DFT results

Formula & Space group & System & Theory & Remark & Result & measured \\
\hline
Na$_{2}$PmBiS$_{4}$ & P2/m & - & HSE06 & 4f levels left out & computed E$_{g}$^dir 2.86 eV & - \\
Ba$_{3}$HfZr$_{2}$O$_{9}$ & P$\bar{3}$m1 & - & HSE06 & - & computed E$_{g}$^dir 5.07 eV; computed band gap including spin-orbit coupling 4.79 eV; computed minimum direct band gap with spin-orbit coupling 4.97 eV & - \\
CsDyCdSe$_{3}$ & Cmcm & on the r2SCAN+rVV10 structure & PBE0 & 4f levels left out & computed E$_{g}$^dir 3.77 eV & band gap 2.51 eV (single crystal, (001) face) \\
CsAlP$_{2}$Se$_{2}$S$_{5}$ & C2 & - & HSE06 & - & computed E$_{g}$^dir 3.25 eV; computed band gap including spin-orbit coupling 3.19 eV & - \\
Tl2PuBr6 & P-31m & - & HSE06 & - & computed E$_{g}$^dir 1.36 eV & - \\
α-Zn$_{3}$(PO$_{4}$)$_{2}$ & - & - & r²SCAN & - & computed E$_{g}$^dir 4.21 eV & - \\
NaCe$_{2}$Ag$_{3}$S$_{6}$ & C2/m & - & HSE06 & - & computed E$_{g}$^dir 1.44 eV; computed band gap including spin-orbit coupling 1.33 eV; computed minimum direct band gap with spin-orbit coupling 1.35 eV & - \\
GaTiVO$_{6}$ & P4$_{2}$nm & - & HSE06 & - & computed E$_{g}$^dir 2.41 eV; computed band gap including spin-orbit coupling 2.41 eV & - \\
CsRb$_{2}$GaBi$_{2}$ & Ibam & - & r²SCAN+rVV10 & - & computed E$_{g}$^dir 0.29 eV; computed band gap including spin-orbit coupling 0.00 eV & - \\
CsYZnTe$_{2}$Se & Cmcm & - & HSE06 & - & computed E$_{g}$^dir 2.12 eV; computed band gap including spin-orbit coupling 1.93 eV; computed minimum direct band gap with spin-orbit coupling 1.93 eV & - \\
W$_{2}$Si$_{3}$O$_{12}$ & R$\bar{3}$c & - & r²SCAN0 & - & computed E$_{g}$^dir 5.69 eV; calculated density 4.46 g/cm³; energy relative to the most stable decomposition products 62 meV atom⁻¹ & - \\
SnP$_{2}$O$_{6}$ & Cc & - & HSE06 & - & computed E$_{g}$^dir 5.20 eV; computed band gap including spin-orbit coupling 4.93 eV; computed minimum direct band gap with spin-orbit coupling 5.15 eV & - \\
C$_{14}$H$_{20}$ClN & P2$_{1}$ & - & HSE06 & - & computed E$_{g}$^dir 5.20 eV; computed band gap including spin-orbit coupling 5.14 eV & - \\
RbF$_{4}$ & P1 & - & HSE06 & - & computed E$_{g}$^dir 3.83 eV; computed band gap including spin-orbit coupling 3.81 eV & - \\
AgMgF$_{5}$ & C2/c & - & r²SCANh & - & computed E$_{g}$^dir 2.83 eV; calculated density 4.06 g/cm³; energy relative to the most stable decomposition products 19 meV atom⁻¹ & - \\
Rb$_{3}$LaPu$_{2}$S$_{6}$ & C2/m & - & HSE06 & - & computed E$_{g}$^dir 2.53 eV & - \\